According to r2SCAN+rVV10, Gd2TeS2 (P-3m1) has an EFG Vzz (S) of -0.84 ×10²¹ V/m², an asymmetry parameter of the electric field gradient at S of 0.03, a magnitude of CQ(S) of 1.42 MHz and a highest S NQR frequency of 0.708 MHz.